Formula; Space group; Method; Elastic constant (C11) [GPa]; Elastic constant (C12) [GPa]; Elastic constant (C13) [GPa]; Elastic constant (C22) [GPa]; Elastic constant (C23) [GPa]; Elastic constant (C33) [GPa]
RhGeSe; P21, #4; r2SCAN; 236; 71.4; 73.9; 278; 66.0; 239